Simulation summary

Compound  Symmetry  System  Functional  Remark  Result
Al8Cr4Si3  P-1  -  r²SCAN  -  electrons per atom (filled shells, Cr 3d) 5.5; band centre from the Fermi level (filled shells, Cr 3d) -2.01 eV; electrons per atom (filled shells, Al 3p) 2.1; band centre from the Fermi level (filled shells, Al 3p) -4.41 eV; electrons per atom (filled shells, Si 3p) 2.6; band centre from the Fermi level (filled shells, Si 3p) -4.53 eV
Al2Ga2GeO8  C2/m  600 K  r²SCAN  -  cubic forces at classical thermal displacements percent of harmonic 18; four phonon percent of heat carrying phonons scattering 6; tunnelling percent of conductivity 6
Gd2SnS5  Pbam  -  r²SCAN  -  elastic constant (C11) 125 GPa; elastic constant (C12) 44.3 GPa; elastic constant (C13) 46.9 GPa; elastic constant (C22) 147 GPa; elastic constant (C23) 64.5 GPa; elastic constant (C33) 161 GPa
YBi2WO8  Cmmm  -  r²SCAN  has imaginary modes; may be too low, without LO-TO splitting  highest phonon frequency 794 cm-1
Bi2Ge2InPt7  I4/mmm  -  r²SCAN  -  states at the Fermi level per eV per atom of its element (Bi 6p) 0.50
BiIn2GaS6  P21/m  -  GGA-PBEsol  -  formation energy -0.59 eV/atom
α-GdKO8W2  -  600 K  r²SCAN  -  lattice thermal conductivity within one 100 nm grain (a) 1.4 W/(m K); lattice thermal conductivity within one 100 nm grain (b) 1.1 W/(m K); lattice thermal conductivity within one 100 nm grain (c) 1.8 W/(m K)
Hf2Mg3N6Nb  C2/m  -  r²SCAN  -  electrons per atom (filled shells, Hf 5d) 2.1; band centre from the Fermi level (filled shells, Hf 5d) -5.12 eV; electrons per atom (filled shells, Nb 4d) 3.1; band centre from the Fermi level (filled shells, Nb 4d) -4.86 eV; electrons per atom (filled shells, N 2p) 4.4; band centre from the Fermi level (filled shells, N 2p) -4.48 eV
Ga5Ir2Sc5(011)  Immm  -  r²SCAN  -  surface energy 1.42 J/m2
ordered Hg0.4Cd0.4Zn0.2Se  C2  -  HSE  -  computed least direct gap 0.93 eV
ordered ZnGeAs0.5P1.5  C2  O-for-P substitution, 2b site (0, 0.76, 0.5), under growth conditions most favorable to the defect  r²SCAN with HSE06 band edges  -  formation energy with Fermi level at valence band top (charge +1) 1.37 eV; formation energy with Fermi level at valence band top (charge 0) 2.34 eV; formation energy with Fermi level at valence band top (charge -1) 2.71 eV
CaZn  Cmcm  -  r²SCAN  -  interband ε2 (0.5 eV) 58; interband ε2 (0.75 eV) 43; interband ε2 (1 eV) 23; interband ε2 (1.25 eV) 21; interband ε2 (1.5 eV) 13; interband ε2 (2 eV) 6.8